Simulation summary

compound; symmetry; theory; result
As1 La1 Te1; P4/nmm, no. 129; r²SCAN+rVV10; "width of the energy range where the principal components of Re ε differ in sign 0.52 eV; mean imaginary dielectric constant ε₂ due to interband transitions at wavelengths of 800 to 2500 nm 14"
KCe(NH2)4; C2/c; r2SCAN; "mean Bader effective charge QB of K 0.84 e; mean Bader effective charge QB of Ce 2.10 e; mean Bader effective charge QB of N -1.37 e; mean Bader effective charge QB of H 0.32 e"